Calculated properties

Within PET-OMat-S (machine-learned potential), Os2ScY4Mg (R-3m) is found to have a conventional cell volume (hexagonal axes, Z = 3) of 539.2 Å³ and a volume per atom of 22.47 Å³.